DFT results

Crystal; Space group; Case; Theory; Remark; Result
HgZn₄Se₂Te₃; R3m, rhombohedral; ε = +2.4% along [112̄0], all other strain components zero; Stillinger-Weber (force field); -; frequency of the lowest Γ-point optical mode (negative values denote imaginary frequencies) 29.05 1/cm
Ca₃Mg₂Cu₂P₄; P3̄m1, trigonal; neutral point defect Cu_P (7-fold site), relative to the pure elements, supercell of 33 atoms; SevenNet-0 (machine-learned potential); -; defect formation enthalpy ΔHf 2.80 eV
Ba2Zn4Ga3Al; P-4m2; -; DFT-r2SCAN; -; "interband contribution to ε2 at 3 eV 14; interband contribution to ε2 at 5 eV 5.4"
K₂Hf₃O₆(O₂); P2₁/m, monoclinic; -; r2SCAN0; -; static dielectric constant ε0 8.2
RbLiTlBi; R3m, rhombohedral; -; r2SCAN+rVV10; -; "nearest-neighbour bond length d(Li–Bi) 2.81 angstrom; nearest-neighbour bond length d(Li–Tl) 3.22 angstrom; nearest-neighbour bond length d(Rb–Tl) 3.70 angstrom"
Ba₅PI₅; C2/m, monoclinic; -; r2SCAN+rVV10; -; DOS(EF) (with SOC) 0.44 per eV per atom
YTe₃; P2₁/m, monoclinic; wavelength: 795, thickness: 10; r2SCAN+rVV10; -; "minimum ħω_p over polarizations 1.02 eV; ratio of the second-largest to the largest principal plasma energy 0.42; reflectance R at λ = 795 nm 38 %; −ε′/ε″ (795 nm) 0.00; L* 60; a* value -1"
Ca₂VO₃; P3̄m1, trigonal; -; r2SCAN+U; -; "Λ50 (r2SCAN+U phonon BTE, 300 K) 33.2 nm; four-phonon scattering fraction for heat-carrying modes at 300 K from the Boltzmann transport equation with r2SCAN+U 7.0 %"
(001)-oriented Cu₄Ga₃AlSe₈ surface; P1, triclinic; terminated by Cu over Se, Cu, Se, Ga, Se, Ga, Se, Cu, Se, Cu, Se and Al, from the bulk band edges; DFT-r2SCAN; -; valence band maximum below the vacuum level 5.04 eV
Ni₇Li₄Cu; Pm, monoclinic; -; DFT-HSE06; doubtful: it includes the strain energy of another functional's geometry; formation energy per atom -0.03 eV/atom
Sr₂LuNbO₆; P2₁/c, monoclinic; absolute temperature 600 K; DFT-r2SCAN; -; "lattice thermal conductivity 1.8 W/m-K; lattice contribution to thermal conductivity in the isotopically pure limit 1.8 W/m-K; lattice thermal conductivity at a grain size of 100 nm 1.6 W/m-K; lattice heat diffusivity 0.62 mm²/s; CV 2.84 MJ/(m³ K); heat-capacity-weighted anharmonic linewidth-to-frequency ratio in percent 7.4"
Zr₂MnIr; P4/mmm, tetragonal; -; DFT-r2SCAN; -; "EFG Vzz (Zr) -0.83 ×10²¹ V/m²; zirconium electric field gradient (EFG) asymmetry parameter 0.00; magnitude of the Zr quadrupole coupling constant 3.55 MHz; highest nuclear quadrupole resonance frequency of zirconium 1.06 MHz; EFG Vzz (Mn) 1.22 ×10²¹ V/m²; manganese electric field gradient (EFG) asymmetry parameter 0.00"